DFT results

We ran PET-OMAD-S (machine-learned potential) on LaAu4Pb3 in P4/mmm, No. 123 (remark: without LO-TO splitting) and found that its ω_max(Γ) is 145 cm⁻¹.
When TlBiCd2O6 in P21/c, No. 14 is calculated with r²SCAN, the thallium electric field gradient (Vzz) is 25.3 ×10²¹ V/m², the asymmetry parameter of the electric field gradient at Tl is 0.75, the bismuth electric field gradient (Vzz) is 5.49 ×10²¹ V/m², the asymmetry parameter of the electric field gradient at Bi is 0.40, the Bi quadrupolar coupling constant CQ (absolute value) is 56.0 MHz and the position of the highest-frequency peak in the bismuth NQR spectrum is 9.22 MHz.
We ran r²SCAN on CaNi4Sb12 in Im-3 and found that its distance between the nearest nickel and antimony atoms is 2.59 Å and its distance between the nearest calcium and antimony atoms is 3.45 Å.
When perovskite LaRhO3(100) deposited on perovskite NdGaO3(001) is calculated with r2SCAN+rVV10, the work of separation (WoS) is 3.31 J/m², the shortest interfacial contact distance is 1.98 Å and the interfacial dipole shift is -0.551 eV.